| Crystal | Symmetry | Theory | Bandwidth × quantum efficiency [GHz] | Quantum efficiency η at λ = 470 nm [%] |
|---|---|---|---|---|
| CdBeSe₂ | Pna2₁ | a photodiode's simulation (drift-diffusion, with HSE06's gap and AMSET on r2SCAN's bands) | 0.00 | 0.00 |